Calculations on cubic YZr3N4 (yttrium zirconium nitride) (space group Pm-3m, cubic) with r2SCAN yield a line resistivity at 8 nm linewidth and 300 K (square cross-section, r2SCAN with any spin-orbit coupling correction) of 24.9 micro-ohm cm, an electron transport relaxation time τtr at 300 K (Drude model, r2SCAN, incl. any SOC correction) of 5.3 fs, a Ziman resistivity ρe-ph at T = 77 K (r²SCAN plus SOC correction, if any) of 1.59 micro-ohm cm, a plasma frequency (r2SCAN, with any SOC correction) of 7.42 eV, a d ln ρe-ph/dT at T = 300 K (r2SCAN, SOC-corrected where applicable) of 0.423 % per K and a maximum-to-minimum directional resistivity ratio of 1.00.
Calculations on trigonal C4LiO2Ti5 (space group P-3m1, trigonal) (spin-orbit: if heavy) with r2SCAN yield a line resistivity at 8 nm linewidth and 300 K (square cross-section, r2SCAN with any spin-orbit coupling correction) of 24.9 micro-ohm cm.
Calculations on trigonal YZr2N3 (yttrium zirconium nitride) (space group P-3m1, trigonal) (spin-orbit: if heavy) with r2SCAN yield a line resistivity at 8 nm linewidth and 300 K (square cross-section, r2SCAN with any spin-orbit coupling correction) of 30.0 micro-ohm cm.
With r2SCAN, we obtain for tetragonal Sc4Se3Si (space group I4/mmm, tetragonal) (spin-orbit: if heavy) a line resistivity at 8 nm linewidth and 300 K (square cross-section, r2SCAN with any spin-orbit coupling correction) of 30.5 micro-ohm cm.
Calculations on FeB-type GeZr with r2SCAN yield a line resistivity at 8 nm linewidth and 300 K (square cross-section, r2SCAN with any spin-orbit coupling correction) of 71.5 micro-ohm cm, an electron transport relaxation time τtr at 300 K (Drude model, r2SCAN, incl. any SOC correction) of 32.4 fs, a Ziman resistivity ρe-ph at T = 77 K (r²SCAN plus SOC correction, if any) of 3.65 micro-ohm cm, a plasma frequency (r2SCAN, with any SOC correction) of 2.37 eV, a temperature coefficient of the phonon-limited resistivity at 300 K of 0.370 % per K and a resistivity along the most resistive direction divided by that along the least resistive (r²SCAN, any spin-orbit correction included) of 1.14.